Computed values

With r2SCAN meta-GGA, we obtain for Y2Mg2In (R-3m) an interband ε2 (3 eV) of 11 and an interband ε2 (5 eV) of 6.0. Calculations on n-type carriers in Ga₅P₃Se₃ (No. 25) with r²SCAN + SOC yield a highest power factor over relaxation time (with a coefficient of at least 100 microvolt per K, 300 K) of 2.5 ×10¹⁰ W/(m K² s) and a highest power factor over relaxation time (with a coefficient of at least 100 microvolt per K, 600 K) of 41 ×10¹⁰ W/(m K² s). Calculations on the τ-MnAl(201) surface (No. 123) with r2SCAN meta-GGA yield a work function of 4.3 eV. With r²SCAN+rVV10, we obtain for Ti₄SnTe₈ (No. 166) a states at the Fermi level per eV per atom of its element (Ti 3d) of 1.46, a states at the Fermi level per eV per atom of its element (Sn 5s) of 0.027, a states at the Fermi level per eV per atom of its element (Sn 5p) of 0.14, a states at the Fermi level per eV per atom of its element (Te 5s) of 0.009 and a states at the Fermi level per eV per atom of its element (Te 5p) of 0.12. With r2SCAN meta-GGA, we obtain for Mg₂OS (No. 59) a mean on site force constant (Mg) of 138 N/m, a mean on site force constant (O) of 206 N/m and a mean on site force constant (S) of 107 N/m. Calculations on Ca₂Cu₇Zn₃ (No. 10) with r2SCAN meta-GGA yield a shear modulus of 40.1 GPa, a Young's modulus of 105 GPa, a Poisson ratio of 0.31, a density of 6.49 g/cm³, a hydrostatic bulk modulus of 92.1 GPa and a universal anisotropy index of 0.12. Calculations on Mn₃As (No. 182) with GGA-PBEsol (remark: not the ground state) yield a volume of 14 Å³ per atom. With r2SCAN meta-GGA, we obtain for Ba₂PtSiO₆ (No. 4) a volume of 18 Å³ per atom.